[r2SCAN with HSE06 band edges] beta-NaFeO2-type magnesium tin nitride, Sn self-interstitial (Sn(i)) (remark: further charges may be stable): (1+/0) level relative to the valence band maximum = 2.24 eV, (1+/0) level's depth below the conduction band minimum = 0.03 eV
[r2SCAN with HSE06 band edges] spinel magnesium scandium selenide (Fd-3m, no. 227), Al incorporated on the Mg sublattice (Al(Mg)): (1+/0) level relative to the valence band maximum = 2.00 eV, (1+/0) level's depth below the conduction band minimum = 0.03 eV
[HSE06 hybrid DFT] m-hafnium dioxide, S incorporated on the O sublattice next to C incorporated on the O sublattice (S(O)–C(O)) (remark: C_O–S_O(+6) may not be converged; C_O–S_O(+4) may not be converged; a level of C_O–S_O may be missing): (6+/4+) level relative to the valence band maximum = 2.26 eV, (6+/4+) level's depth below the conduction band minimum = 3.42 eV
[HSE06 hybrid DFT] baddeleyite (zirconium oxide), Ta incorporated on the Zr sublattice next to Ga incorporated on the Zr sublattice (Ta(Zr)–Ga(Zr)) (remark: some electrons of Ga_Zr–Ta_Zr(-3) may be the host's own): (1-/3-) level relative to the valence band maximum = 5.17 eV, (1-/3-) level's depth below the conduction band minimum = 0.03 eV
[DD-RSH-CAM] Cd2Sn2AsP3 (C2, no. 5), P monovacancy (V(P)), crystallographic site 4c, frac. coords. [0.25, 0.26, 0.74] (remark: further charges may be stable): (1+/0) level relative to the valence band maximum = 0.55 eV, (1+/0) level's depth below the conduction band minimum = 0.44 eV, (0/1-) level relative to the valence band maximum = 0.79 eV, (0/1-) level's depth below the conduction band minimum = 0.21 eV
[HSE06 hybrid DFT] ScVO2(SeO3)2 (P21/c, no. 14), Cr incorporated on the Sc sublattice (Cr(Sc)): (1+/0) level relative to the valence band maximum = 0.49 eV, (1+/0) level's depth below the conduction band minimum = 3.47 eV, (0/1-) level relative to the valence band maximum = 3.00 eV, (0/1-) level's depth below the conduction band minimum = 0.95 eV
[HSE06 hybrid DFT] HgCdTeSe (R3m, no. 160), Te monovacancy (V(Te)) (remark: further charges may be stable): (2+/0) level relative to the valence band maximum = 0.38 eV, (2+/0) level's depth below the conduction band minimum = 0.02 eV
[r2SCAN+rVV10 with HSE06 band edges] MgPSeS2 (C2/m), Mg vacancy (remark: further charges may be stable): (1-/2-) level relative to the valence band maximum = 1.22 eV, (1-/2-) level's depth below the conduction band minimum = 2.23 eV